Simulation summary

GeO2 (No. 15) was studied in DFT (r2SCAN), where its ΔE_hull equals 89 meV/atom, its E_coh per atom equals 4.92 eV atom⁻¹ and its mass density equals 4.41 g cm⁻³. When GeO2 (amorphous) is measured, the density is 3.64 g/cm³. When GeO2 (phase not stated) is measured, the cohesive energy is 340.9 kcal/mol, or 4.928 eV per atom.

MAX-phase Cr2GaN was studied in DFT (r2SCAN), where its absolute value of eQV_zz/h at the gallium nucleus equals 50.2 MHz, its highest NQR transition frequency for Ga equals 25.2 MHz, its principal component of the electric field gradient at the nitrogen site equals 0.66 ×10²¹ V/m², its (Vxx − Vyy)/Vzz at the N site equals 0.14, its absolute value of eQV_zz/h at the nitrogen nucleus equals 0.327 MHz and its highest NQR transition frequency for N equals 0.257 MHz.